- LiEuTiO4 in Pbcm, No. 57: r2SCAN mean Bader basin volume V_Bader of Li 3.1 Å³, mean Bader basin volume V_Bader of Eu 14.8 Å³, mean Bader basin volume V_Bader of Ti 7.0 Å³, mean Bader basin volume V_Bader of O 14.2 Å³
- baddeleyite-type hafnium dioxide, (Zr_Hf–Zr_Hf) defect complex: PBE0 Eb for Zr_Hf[0] + Zr_Hf[0] ⇌ (Zr_Hf–Zr_Hf)[0] (isolated defects minus complex) 0.00 eV, Eb for Zr_Hf[-1] + Zr_Hf[0] ⇌ (Zr_Hf–Zr_Hf)[-1] (isolated defects minus complex) 0.11 eV
- Sc2O2Te in I4/mmm, No. 139: r2SCAN convex hull distance ΔE_hull 47 meV atom⁻¹, E_coh 6.21 eV/atom, crystal density 5.11 g/cm3, spin-orbit-corrected formation energy per atom -3.002 eV/atom
- Pmc21 ScAlN2(110) [wurtzite (10-10)] on P21/c Ba3As14(010): r2SCAN+rVV10 with HSE06 band edges VBM of ScAlN2 relative to Ba3As14 -1.11 eV, CBM of ScAlN2 relative to Ba3As14 1.34 eV
- MgPd6Zn5 in Cmmm: r2SCAN average Mg Bader charge 1.60 e, average Pd Bader charge -0.62 e, average Zn Bader charge 0.42 e
- Ca2LaPt2PdPb3 in Amm2, No. 38: r2SCAN atomic volume 23.9 Å³ per atom
- FeNiP in I-4m2, No. 119: r2SCAN+SOC μ_orb of Ni (spins ∥ c) 0.002 μB, μ_orb of Ni (spins ∥ a) 0.004 μB
- Mn2Pd4Cu3 in C2/m, No. 12: r2SCAN mean Bader basin volume V_Bader of Mn 10.8 Å³, mean Bader basin volume V_Bader of Pd 16.5 Å³, mean Bader basin volume V_Bader of Cu 12.0 Å³
- Sc9Ni5Ge8 in Immm, No. 71: r2SCAN upper limit of the phonon spectrum 297 1/cm, mean phonon frequency 183 1/cm, Debye temperature from the mean phonon frequency 352 K, width of the largest phonon bandgap 0 1/cm, vibrational energy at 0 K 34.1 meV atom⁻¹, gravimetric heat capacity at constant volume (298 K) 0.400 J/g·K
- Y2P in R-3m: r2SCAN+rVV10 ε′(633 nm) -0.30, imaginary part of the dielectric function at 633 nm 5.8
- CaMnMo2O8 in I-4m2, No. 119: HSE06 max abs(m) in Mn atomic spheres 4.37 μB
- GaAl7O12 in R-3, N on O's site, site 18f at 0.0 0.16 0.25, in the growth that favours it most: r2SCAN with HSE06 band edges defect formation energy with EF halfway between the VBM and CBM 2.40 eV